Q: What does r2SCAN+rVV10 give for SrSn₂Se₄ [No. 62]?
A: The hole effective mass along the a axis is 0.63 m_e, the effective hole mass along the crystallographic c axis is 1.3 m_e and the hole mass along the b-axis is 2.8 m_e.

Q: What does r2SCAN+U+rVV10 give for RbTlMnCl₄ [No. 11]?
A: The hole effective mass at 7 degrees from the crystallographic c direction is 7.6 m_e, the hole mass along the b-axis is 19 m_e and the hole mass 7° off the bc-plane normal is 41 m_e.

Q: What does r2SCAN+rVV10 give for AcSeI [No. 129]?
A: The mh* (ab plane) is 1.3 m_e and the effective hole mass along the crystallographic c axis is 0.56 m_e.

Q: What does r2SCAN+rVV10 give for C₇H₅BrN₂ [No. 14]?
A: The hole effective mass at 5 degrees from the crystallographic c direction is 5.8 m_e, the hole mass 5° off the bc-plane normal is 12 m_e and the hole mass along the b-axis is 12 m_e.